First-principles data

delafossite CuInO2 [R-3m] by SCAN → cell volume (hexagonal axes, 12 atoms) 163.1 Å³
YMnFeGe₂ [No. 119] by r²SCAN → cell volume (Z = 2) 172.9 Å³
Cr2GaC [P63/mmc] by AM05 → cell volume 85.60 Å³, number of formula units Z 2
CoNiSi2 [Pmn21] by PET-OMAD-S (machine-learned potential) → cell volume 92.89 Å³, number of atoms in the cell 8, volume per atom 11.61 Å³
ZrTaN₂ [No. 164] by PET-OMat-S (machine-learned potential) → cell volume 47.08 Å³, number of formula units Z 1, volume per atom 11.77 Å³
ZrSe2 [P-3m1] by GFN1-xTB (tight binding) (remark: doubtful: it relaxed to a cell whose proportions differ from the given one's by over 8%) → cell volume 73.27 Å³, number of formula units Z 1
rock-salt tin monotelluride [No. 225] by vdW-DF-cx → cell volume 251.6 Å³, number of formula units Z 4, volume per atom 31.45 Å³
BiCl3 [R-3] by r²SCAN+D4 → cell volume (hexagonal axes, Z = 6) 760.8 Å³, volume per atom 31.70 Å³